Computed values

monoclinic NbTe3 (P21/m, No. 11) by r2SCAN+D3(BJ) => mean distance from Te to its 3 nearest neighbours 2.879 Å
monoclinic K2CdThTe4 (P2/m, No. 10) by r²SCAN => mean distance from Te to its 3 nearest neighbours 3.138 Å